[r2SCAN+U] Cl₆CoNa₃ in P1̄: max. atomic-sphere spin moment ms = 2.99 Bohr magnetons
[r2SCAN meta-GGA] Ce₂Ga₁₂Ni in P4/nbm: max. atomic-sphere spin moment ms = 0.97 Bohr magnetons, E(best non-AM order) − E(best AM order) = -17 meV per magnetic atom
[r2SCAN meta-GGA] cubic Laves phase Ni₂Pu: max. atomic-sphere spin moment ms = 4.66 Bohr magnetons
[r2SCAN+U] FeMoO4F in P4/nmm: max. atomic-sphere spin moment ms = 4.04 Bohr magnetons
[r2SCAN meta-GGA] Co₂InMg₂ in Immm: max. atomic-sphere spin moment ms = 1.49 Bohr magnetons
[r2SCAN+U] Na₃NiO₉Os₂ in P3̄m1: max. atomic-sphere spin moment ms = 1.74 Bohr magnetons
[r2SCAN+U] Cr₃Na₄O₈V in R3̄m: max. atomic-sphere spin moment ms = 2.45 Bohr magnetons
[r2SCAN meta-GGA] CePd₂Si₂ in I4/mmm: max. atomic-sphere spin moment ms = 0.85 Bohr magnetons; vs experiment: ordered moment = 0.7 μB (for Ce)
[r2SCAN meta-GGA] Fe₄Ge₄Nb₃ in Immm: max. atomic-sphere spin moment ms = 2.48 Bohr magnetons, E(best non-AM order) − E(best AM order) = -4.1 meV per magnetic atom
[r2SCAN meta-GGA] FeMn₃Nb₂ in C2: max. atomic-sphere spin moment ms = 2.83 Bohr magnetons
[r2SCAN+U] Co₇H₄O₂₄P₆ in P1̄: max. atomic-sphere spin moment ms = 2.65 Bohr magnetons
[r2SCAN+U+rVV10] Cl₅CsIn₂Mn in I4/mcm: max. atomic-sphere spin moment ms = 4.31 Bohr magnetons
[r2SCAN+U] NaFeIn2F6 in Fm-3m: max. atomic-sphere spin moment ms = 4.09 Bohr magnetons
[r2SCAN meta-GGA] GdIrIn in P-62m: max. atomic-sphere spin moment ms = 7.09 Bohr magnetons
[r2SCAN+U+rVV10] BaMnCl5 in Cc: max. atomic-sphere spin moment ms = 3.72 Bohr magnetons, E(best non-AM order) − E(best AM order) = -1.2 meV per magnetic atom
[r2SCAN meta-GGA] C₃Cr₂V₄Zn₃ in C2/c: max. atomic-sphere spin moment ms = 1.94 Bohr magnetons, E(best non-AM order) − E(best AM order) = -126 meV per magnetic atom